DFT results

[r2SCAN] CaNi2Ga5 intermetallic in Immm: magnitude of e²qQ/h at the Ni site = 2.35 MHz, highest pure quadrupole resonance frequency of nickel = 1.18 MHz
[r2SCAN] Li4PbSnO6 in C2: ⟨V_Bader⟩(Li) = 3.2 Å3, ⟨V_Bader⟩(Pb) = 13.2 Å3, ⟨V_Bader⟩(Sn) = 9.7 Å3, ⟨V_Bader⟩(O) = 14.8 Å3
[r2SCAN] BaNb2Ni in Cmce (remark: the magnetic order is undecided): maximum on-site magnetic moment = 0.08 Bohr magnetons, μ_0M = 0.00 T, magnitude of the spin polarization at the Fermi level = 0.00 %
[r2SCAN+rVV10] CrSeS in P63mc, T/K = 600: median speed of the phonons responsible for heat conduction along the hardest heat-flow direction = 1.2 km/s, median lifetime of the phonons responsible for heat conduction along the hardest heat-flow direction = 29 ps
[HSE06] MgZn7Se2Te6 in P1, neutral Se-on-Te antisite (site 5 of 6), 32-atom cell: mean outward relaxation of the nearest neighbours around the defect = -0.146 angstrom, largest displacement of a host atom = 0.155 angstrom
[TASK] HgSe in P3221, +1.6% uniaxial strain along [1-100]: calculated E_g = 2.11 eV; vs observed: unstrained HgSe (F-43m): band gap = 0.0 eV (zero-gap material)
[r2SCAN with HSE06 band edges] strontium bismuth oxide (Sr4Bi2O9) in P21/c, substitutional chromium impurity at the bismuth site (CrBi), 4e site (0.33, 0.51, 0.84) (remark: further charges may be stable): (+/0) defect level above the top of the valence band = 1.49 eV, (+/0) defect level below the bottom of the conduction band = 0.87 eV
[r2SCAN] B2 ruthenium aluminide, T/K = 300: median heat-carrier MFP = 220 nm, median group velocity of heat-carrying phonons = 3.4 km/s, median τ_ph (heat carriers) = 59 ps
[r2SCAN] barium gallium tantalum oxide (Ba4GaTaO8) in Cmmm, T/K = 600: median heat-carrier MFP = 14 nm, median group velocity of heat-carrying phonons = 2.4 km/s, median τ_ph (heat carriers) = 4.9 ps
[r2SCAN with HSE06 band edges] magnesium titanium nitride (Mg4TiN4) in P-1, substitutional sulfur impurity at the nitrogen site (SN), most favourable growth environment for this defect, position 2i, (x, y, z) = (0.34, 0.32, 0.53) (remark: further charges may be stable): formation energy at the VBM for charge state +1 = -0.96 eV, formation energy at the VBM for charge state 0 = 1.78 eV
[r2SCAN] Pt6Ag2Zn in Fmmm, +3.6% biaxial strain in the (001) plane: cell parameter a = 4.047 angstrom, lattice parameter b = 12.20 angstrom, c-axis length = 11.47 angstrom, mass density = 17.03 g cm⁻³, average distance from each atom to its closest neighbor = 2.754 angstrom, smallest first-neighbour distance of silver = 2.774 angstrom
[r2SCAN] rubidium iridium oxide (Rb4IrO5) in I4: net magnetization = 0.00 μ_B/atom
[RPA@PBEsol] TaV3Pd4 in I4mm (remark: doubtful: it includes the strain energy of another functional's geometry): formation energy per atom = -0.29 eV per atom
[r2SCAN+rVV10] BiPoBr in P3m1: electron density-of-states effective mass = 0.15 m₀, conduction-band effective DOS at 300 K = 1.5e+18 cm^-3, energy offset of the second conduction band from the first = 1.06 eV, effective hole mass = 0.52 m₀, density-of-states mass m_d* for holes = 0.69 m₀, valence band effective density of states N_v at 300 K = 1.4e+19 cm^-3
[r2SCAN] LiInSe2 (lithium indium diselenide) in Pna21: modulus of rigidity (G) = 15 GPa, Young's modulus = 39 GPa
[HSE06] gold aluminum rhodium sulfide (Au3AlRh2S6) in C2/m (remark: doubtful: it includes the strain energy of another functional's geometry): energy relative to the composition-weighted average of AuRhS2 and AuAlS2 in their R-3m forms = -27.34 meV per atom
[r2SCAN] Ruddlesden-Popper Ba2PbO4 in I4/mmm: K/G = 2.05, longitudinal sound velocity = 4.69 km/s, v_t = 2.55 km/s, average speed of sound = 2.85 km/s, characteristic Debye temperature Θ = 325 K, minimal lattice thermal conductivity (k_min) = 0.80 W/(m K)
[r2SCAN+rVV10] InSbS in C2/m: B_0 = 20 GPa
[r2SCAN] LiMgPdSn-type MnFeCoSi: optical dielectric constant (real part, 633 nm) = 13, imaginary dielectric function ε_2(633 nm) = 16
[r2SCAN] Zr2Ni9Sn in P4/mmm: reflectivity (450 nm) = 55 %, reflectivity (550 nm) = 61 %, reflectivity (633 nm) = 66 %, reflectivity (650 nm) = 66 %
[r2SCAN] ordered RuSe0.5S1.5 in P21 (remark: signs depend on the cell's orientation): d23 (SHG) = 7.23 pm/V, d16 (SHG) = 5.40 pm/V, d14 (SHG) = -4.53 pm/V, d22 (SHG) = -3.49 pm/V
[r2SCAN+U] sodium iron oxide (Na4FeO3) in Cc: averaged Na self-IFC = 65 N/m, averaged Fe self-IFC = 239 N/m, averaged O self-IFC = 143 N/m
[r2SCAN+rVV10] barium thorium phosphide (BaTh2P3) in P63/mmc: Th–P nearest-neighbor distance = 2.89 angstrom, Ba–P nearest-neighbor distance = 3.25 angstrom
[r2SCAN + SOC] magnesium rhodium gallium boride (Mg2Rh5GaB2) in P4/mbm (remark: The undoped crystal's own electrons and holes change the coefficient by 10 μV/K or more up to 10²¹ per cm³ at 300 K, up to 10²¹ at 600 K and up to 10²¹ at 900 K, and the second set's often at heavier doping and lower temperature too. Those values hang on the overlap, and on giving electrons and holes the same relaxation time. r2SCAN can close a real gap): undoped electrical conductivity over relaxation time at 300 K = 320 ×10¹⁸ per Ω m s, undoped electrical conductivity over relaxation time at 600 K = 320 ×10¹⁸ per Ω m s, undoped electrical conductivity over relaxation time at 900 K = 320 ×10¹⁸ per Ω m s
[r2SCAN+rVV10] a-SiO2-Al2O3-La2O3 (molar ratio 54:25.5:20.4) (remark: a learned potential made the glass): ρ = 3.94 g cm⁻³
[r2SCAN] PdAu7 intermetallic in Fm-3m, substitutional cadmium impurity at the palladium site (CdPd), 1/4 substitution: average DOS within approximately ±0.4 eV of the Fermi level = 0.274 states/eV per atom
[r2SCAN with the coupling to phonons] vanadium indium carbide (V2InC) in P63/mmc: γ (r2SCAN, with SOC correction if any) = 7.38 mJ/(mol K²)
[r2SCAN] CaAl2O4 (monocalcium aluminate) in P21/m (remark: without LO-TO splitting): maximum zone-center phonon frequency (no LO-TO splitting) = 756 1/cm
[r2SCAN] Ba2Ag3Zn2 in Cmcm: V_zz at the Zn nucleus = -3.05 ×10²¹ V/m², Zn-site field-gradient asymmetry parameter = 0.84, magnitude of e²qQ/h at the Zn site = 8.98 MHz, highest pure quadrupole resonance frequency of zinc = 2.44 MHz
[r2SCAN] calcium nickel hydride (CaNi2H6) in P6/mmm: L* (CIELAB colour) = 54, CIE a* = 9, CIELAB b* (+ yellow, − blue) = 18, C*_ab = 20
[r2SCAN+rVV10] TlICl in I4/mmm: cohesive energy = 2.50 eV per atom, mass density = 5.69 g cm⁻³, SOC-corrected formation energy = -0.735 eV per atom
[HSE12s] YRuCo2Ga4 intermetallic in R-3m, (10-10) face, 3.5 Å slab: calculated E_g = 0.00 eV